1. a-P9Se91: r²SCAN+rVV10 (remark: a learned potential made the glass) high-frequency dielectric constant ε_∞ 7.92, ε(0) 11.2
2. barium metavanadate in C2/m, free holes: HSE06+SOC (remark: The holes are so heavy that they may hop rather than move in bands, which the calculation assumes) maximum S²σ/τ at 300 K 13 ×10¹⁰ W/(m K² s), maximum S²σ/τ at 600 K 16 ×10¹⁰ W/(m K² s), maximum S²σ/τ at 900 K 17 ×10¹⁰ W/(m K² s)
3. RbCd(CO3)F in P-6c2: DFT-r2SCAN number of electrons in occupied 4p states per Rb atom 6.0, occupied Rb 4p band centre relative to the VBM -8.47 eV, number of electrons in occupied 4d states per Cd atom 10, occupied Cd 4d band centre relative to the VBM -6.13 eV, number of electrons in occupied 2p states per C atom 1.4, occupied C 2p band centre relative to the VBM -5.55 eV
4. BiVO4 in Cmcm: DFT-r2SCAN formation energy -2.1 eV/atom
5. magnesium metavanadate in C2/m, As_O defect (2-fold site), on 1 of 36 sublattice sites: DFT-PBEsol M_tot per cell 1 μ_B, largest on-site spin moment 0.257 μ_B
6. FeGeSbO6 in P42nm: r²SCAN+U mean Fe spin moment together with the spin it induces in its surroundings 5 μ_B
7. Au3NbTe4 in P-43m, V_Nb defect, under the most favorable growth conditions for the defect: r²SCAN+rVV10 with HSE06 band edges (remark: further charges may be stable) defect formation energy at mid-gap 1.76 eV
8. wurtzite gallium nitride, (11-20) in-plane biaxial strain of +1%: DFT-PBEsol E_strain 2.716 meV per atom, half-trace of the in-plane stress tensor (compression negative) 3.802 GPa
9. IrAl4Ge(001) in I41/amd, outermost layer 4 Al, subsurface IrGe: DFT-r2SCAN vacuum work function 4.4 eV
10. B32 lithium aluminide, (110) in-plane biaxial strain of +2.25%: PET-MAD-S 1.6 (machine-learned potential) E_strain 5.524 meV per atom, half-trace of the in-plane stress tensor (compression negative) 2.415 GPa
11. KCrHfS4 in Pm: DFT-r2SCAN magnitude of C_Q(Cr) 4.57 MHz, highest ν_NQR(Cr) 2.49 MHz, hafnium electric field gradient (V_zz) -3.67 ×10²¹ V/m², EFG asymmetry parameter η at the Hf site 0.34, magnitude of C_Q(Hf) 299 MHz, highest ν_NQR(Hf) 63.3 MHz
12. Pd5B2 (11-1)/rubidium bromide (100) interface: r²SCAN+rVV10 with HSE06 band edges (remark: this method failed a lab check: a barrier's change between two metals on one substrate) Schottky barrier Φ_n 2.13 eV, Schottky barrier Φ_p 3.23 eV